Computed values

Calculations on BaPb3 in P63/mmc with DFT (r2SCAN) yield an average vacancy-set energy of 0.60 eV.
With DFT (r2SCAN), we obtain for zirconium niobium silicide (ZrNbSi) in Pnma an average vacancy-set energy of 3.31 eV.